Simulation summary

At the PBE level, Br<sub>6</sub>PbPt in R-3m, No. 166 shows a unit-cell volume (hexagonal axes) of 1008 Å³ and a number of formula units Z of 3.
According to r²SCAN, KC<sub>3</sub>O<sub>5</sub>N<sub>4</sub>H in P-1, No. 2 has a unit-cell volume (Z = 2) of 346.1 Å³.
At the PBEsol level, Al<sub>2</sub>Te<sub>3</sub> in Cc, No. 9 shows a cell volume V (Z = 4) of 625.1 Å³.
At the MS2 level, ScMnNiPt in F-43m shows a cell volume of 242.2 Å³, a number of atoms in the cell of 16 and a volume per atom of 15.14 Å³.
According to PBE+D3, BiNaSe<sub>2</sub> in P4/mmm, No. 123 has a cell volume V of 104.6 Å³ and a number of formula units Z of 1.
According to PET-OMat-S (machine-learned potential), MoS<sub>12</sub>WY<sub>5</sub> in C2, No. 5 has a unit cell volume of 868.9 Å³ and a number of atoms in the cell of 38.
According to PBE, Li<sub>4</sub>O<sub>6</sub>SbV in C2, No. 5 has a volume of the conventional unit cell of 231.2 Å³ and a number of atoms in the cell of 24.
At the r²SCAN level, CeNi<sub>2</sub> in Fd-3m, No. 227 shows a unit cell volume of 367.9 Å³, a number of formula units Z of 8 and a volume per atom of 15.33 Å³.
According to OFR2, AlNbO<sub>4</sub> in F-43m, No. 216 has a volume of the conventional unit cell (24 atoms) of 567.5 Å³ and a volume per atom of 23.65 Å³.
At the r²SCAN+rVV10 level, NaSb<sub>2</sub>Sn<sub>2</sub> in R-3m, No. 166 shows a unit-cell volume (hexagonal axes) of 453.2 Å³ and a number of formula units Z of 3.
At the MACE-MPA-0 (machine-learned potential) level, Mg2ZnCd2S2Te3 in Cm shows a unit cell volume of 598.7 Å³ and a number of formula units Z of 2.
At the r²SCAN level, Al<sub>2</sub>MoRu<sub>3</sub> in P4/mmm, No. 123 shows a cell volume V of 82.50 Å³ and a number of formula units Z of 1.
At the PBEsol level, CrZr<sub>4</sub> in R-3m, No. 166 shows a cell volume V (hexagonal axes) of 296.3 Å³, a number of atoms in the cell of 15 and a volume per atom of 19.75 Å³.
According to r²SCAN+U, Al2V6O9 in C2/m has a volume of the conventional unit cell (Z = 2) of 332.9 Å³ and a volume per atom of 9.790 Å³.
According to r²SCAN, NaNb<sub>3</sub>O<sub>10</sub>Sr<sub>2</sub> in P4/mmm, No. 123 has a cell volume (Z = 1) of 231.9 Å³ and a volume per atom of 14.49 Å³.
According to rev-vdW-DF2, As<sub>2</sub>Se<sub>4</sub>Si in R-3m, No. 166 has a unit-cell volume (hexagonal axes, Z = 3) of 466.6 Å³.